Simulation summary

Formula  Space group  Method  Result
Hf2IrB2  P4/mbm  r²SCAN  occupation n_5d per Hf atom 3.0; occupied Hf 5d band center relative to the Fermi level -3.53 eV; occupation n_5d per Ir atom 7.7; occupied Ir 5d band center relative to the Fermi level -3.87 eV; occupation n_2p per B atom 2.6; occupied B 2p band center relative to the Fermi level -3.85 eV
KCrAs2O7  P-1  r2SCAN+U  occupation n_4p per As atom 1.2; barycentre of the filled part of the As 4p band referenced to the valence band edge E_v -5.44 eV; occupation n_2p per O atom 5.0; barycentre of the filled part of the O 2p band referenced to the valence band edge E_v -3.13 eV